Within r2SCAN+D4, Bi4 Pt3 Te2 (#12) is found to have a conventional cell volume of 477.9 Å³ and a number of formula units Z of 2. Within DFT (PBEsol), Sb4 Y2 Zn1 (#115) is found to have a unit cell volume (7 atoms) of 177.2 Å³. Within r2SCAN meta-GGA, Cu6 S3 Se2 Te1 (#160) is found to have a unit cell volume (hexagonal axes, 36 atoms) of 694.9 Å³. Within r2SCAN meta-GGA, Sc3NiC4 (Immm) is found to have a volume of the unit cell (Z = 2) of 177.6 Å³ and a volume per atom of 11.10 Å³.